DFT results

formula; space group; experimental value; method; result
Zn4Ni5Te3O18; C2/c, #15; -; r2SCAN+U; "modulus of rigidity 68 GPa; E 178 GPa"
Dy3Fe2Si3; Cmcm; -; r²SCAN; modulus of rigidity 61.9 GPa
NiMnO3; P-1, #2; -; r²SCAN; "modulus of rigidity 89 GPa; E 228 GPa"
Co3Ir; Pmmn; -; r²SCAN; "modulus of rigidity 90.9 GPa; E 242 GPa; Poisson's ratio 0.33; theoretical density 13 g/cm³; inverse volume compressibility 242 GPa; universal anisotropy index A^U 0.31"
MgTi2MnRh2Al2; P-4m2, #115; -; r²SCAN; "modulus of rigidity 64.4 GPa; E 168 GPa; Poisson's ratio 0.30; theoretical density 6.10 g/cm³; inverse volume compressibility 142 GPa; universal anisotropy index A^U 2.2"
Ti10PtSb5; I422, #97; -; r²SCAN; "modulus of rigidity 67.7 GPa; E 174 GPa; Poisson's ratio 0.28; theoretical density 7.33 g/cm³; inverse volume compressibility 134 GPa; universal anisotropy index A^U 0.32"
RhInGa; Pnma; -; r²SCAN; "modulus of rigidity 51.3 GPa; E 136 GPa; Poisson's ratio 0.33; theoretical density 9.44 g/cm³; inverse volume compressibility 132 GPa; universal anisotropy index A^U 1.5"
Ba3SrSb2O9; P-1; -; r²SCAN; "modulus of rigidity 32 GPa; E 85 GPa"
SmMn2Ge2; I4/mmm, #139; -; r²SCAN; "modulus of rigidity 54.6 GPa; E 135 GPa; Poisson's ratio 0.23; theoretical density 7.25 g/cm³; inverse volume compressibility 84.3 GPa; universal anisotropy index A^U 0.00"
CrRuO4; I4_1md, #109; -; r2SCAN+U; "modulus of rigidity 89.8 GPa; E 238 GPa; Poisson's ratio 0.32; theoretical density 5.86 g/cm³; inverse volume compressibility 223 GPa; universal anisotropy index A^U 4.0"
β-GaTe; -; -; r2SCAN+rVV10; "modulus of rigidity 17 GPa; E 42 GPa"
Er2RhSi3; P6_3/mmc, #194; -; r²SCAN; "modulus of rigidity 78.9 GPa; E 194 GPa; Poisson's ratio 0.23; theoretical density 7.82 g/cm³; inverse volume compressibility 111 GPa; universal anisotropy index A^U 0.32"
TiSnSb; Fddd; -; r²SCAN; "modulus of rigidity 53 GPa; E 134 GPa"
C18H10F2N2O4; P-1, #2; -; r2SCAN+rVV10; "modulus of rigidity 5.1 GPa; E 13.5 GPa; Poisson's ratio 0.33; theoretical density 1.65 g/cm³; inverse volume compressibility 10.8 GPa; universal anisotropy index A^U 11"
Ca2PdIn8; P4/mmm, #123; -; r²SCAN; "modulus of rigidity 26.1 GPa; E 67.0 GPa; Poisson's ratio 0.28; theoretical density 6.83 g/cm³; inverse volume compressibility 51.4 GPa; universal anisotropy index A^U 0.07"
AgFe(SeO4)2; C2/m, #12; -; r2SCAN+U; "modulus of rigidity 24 GPa; E 62 GPa"
SrCrReO6; P312; -; r²SCAN; "modulus of rigidity 45 GPa; E 118 GPa"
TaCl4F; I-4, #82; density = 3.57 g/cm³ (tetragonal, calculated from X-ray cell); r2SCAN+rVV10; "modulus of rigidity 6.6 GPa; E 16.4 GPa; Poisson's ratio 0.25; theoretical density 3.64 g/cm³; inverse volume compressibility 11.0 GPa; universal anisotropy index A^U 0.27"
Heusler Cu2HfAl; Fm-3m, #225; -; r²SCAN; "modulus of rigidity 59 GPa; E 157 GPa"
Mn7F16; R-3; -; r2SCAN+U; "modulus of rigidity 26 GPa; E 69 GPa"
SmRh3B; Pm-3m, #221; -; r²SCAN; "modulus of rigidity 87.7 GPa; E 228 GPa; Poisson's ratio 0.30; theoretical density 10.5 g/cm³; inverse volume compressibility 190 GPa; universal anisotropy index A^U 0.26"
C6H16I4N2Pb; P2_1/c, #14; -; r2SCAN+rVV10; "modulus of rigidity 3.5 GPa; E 9.7 GPa; Poisson's ratio 0.38; theoretical density 3.23 g/cm³; inverse volume compressibility 12.4 GPa; universal anisotropy index A^U 5.4"
Hf2Se; P6_3/mmc, #194; -; r²SCAN; "modulus of rigidity 73 GPa; E 184 GPa"
Ta2VC2; R-3m, #166; -; r²SCAN; "modulus of rigidity 172 GPa; E 426 GPa"